DFT results

When ReWS3Se [P3m1] is calculated with PBE+D3(BJ), the volume of the conventional unit cell (Z = 1) is 107.9 Å³.
We ran DFT-r2SCAN on ZnGa4As4Te [Imm2] and found that its volume of the conventional unit cell (Z = 2) is 476.6 Å³.
We ran DFT-r2SCAN on ordered SrTe0.25Se0.75 [R-3m] and found that its volume of the conventional unit cell (hexagonal axes, 24 atoms) is 779.5 Å³.
We ran DFT-PBEsol on Ga4SbAs3 [P-43m] and found that its volume of the conventional unit cell is 193.2 Å³ and its number of formula units Z is 1.
We ran PET-OMAD-S (machine-learned potential) on La3LuBiSb3 [Amm2] (remark: doubtful: it relaxed to a cell whose proportions differ from the given one's by over 8%) and found that its volume of the conventional unit cell (16 atoms) is 525.6 Å³.
We ran PET-MAD-S 1.6 (machine-learned potential) on AuNi2InSn4 [P-3m1] and found that its volume of the conventional unit cell is 165.2 Å³ and its number of formula units Z is 1.
When Fe4Pd5 [I4/mmm] is calculated with PET-OMat-S (machine-learned potential), the volume of the conventional unit cell is 252.8 Å³ and the number of atoms in the cell is 18.
We ran SevenNet-l3i5+D3(BJ) (machine-learned potential) on cubic perovskite strontium metasilicate and found that its volume of the conventional unit cell is 49.36 Å³ and its number of formula units Z is 1.